HSE06+SOC run on Mg2Cd2Te3Se (C2), electrons as charge carriers finished: Seebeck coefficient at 600 K (doping 1e+18 per cm³) = -353 μV/K, Seebeck coefficient at 600 K (doping 1e+19 per cm³) = -169 μV/K, Seebeck coefficient at 600 K (doping 1e+20 per cm³) = -52 μV/K
r2SCAN+SOC run on Sr6N2Te3 (I4/mmm), holes (remark: The undoped crystal's own electrons and holes change the coefficient by 10 μV/K or more up to 10¹⁸ per cm³ at 900 K, and the second set's often at heavier doping and lower temperature too. Those values hang on the gap, and on giving electrons and holes the same relaxation time. r2SCAN usually makes a gap too narrow. HSE06 gives these bands a gap of 1.59 eV) finished: Seebeck coefficient at 600 K (doping 1e+18 per cm³) = 728 μV/K, Seebeck coefficient at 600 K (doping 1e+19 per cm³) = 530 μV/K, Seebeck coefficient at 600 K (doping 1e+20 per cm³) = 334 μV/K, Seebeck coefficient at 600 K (doping 1e+21 per cm³) = 155 μV/K